Calculated properties

[r2SCAN] Mg4TeSe2S (I-42m): magnetization M = 0.00 Bohr magnetons per atom
[HSE06] Ag2MgO4Si (Pc, #7): magnetization M = 0.00 Bohr magnetons per atom
[r2SCAN+rVV10] Cd3O4Sr (Cmmm, #65): magnetization M = 0.00 Bohr magnetons per atom
[r2SCAN] B2Ca3P4 (C2/c, #15): magnetization M = 0.00 Bohr magnetons per atom
[r2SCAN] F8TaTl (P-1, #2): magnetization M = 0.00 Bohr magnetons per atom
[r2SCAN+rVV10] In2Se2S (P3m1): magnetization M = 0.00 Bohr magnetons per atom
[r2SCAN] GeN3Ta (Pmn21, #31): magnetization M = 0.00 Bohr magnetons per atom
[HSE12s] Co2MnAl (P4/mmm): magnetization M = 1.97 Bohr magnetons per atom [measured: Co2MnAl (phase not stated): saturation moment per atom = 0.99 μB (5 K, SQUID magnetometry)]
[r2SCAN+rVV10] PuRb2SnTe4 (P2/m, #10): magnetization M = 0.58 Bohr magnetons per atom
[r2SCAN] AsCa2K3Mo2O12 (C2/c, #15): magnetization M = 0.00 Bohr magnetons per atom
[r2SCAN+rVV10] BaCaMnS3 (Cmcm, #63): magnetization M = 0.00 Bohr magnetons per atom
[r2SCAN] CePdZn (P-62m, #189): magnetization M = 0.00 Bohr magnetons per atom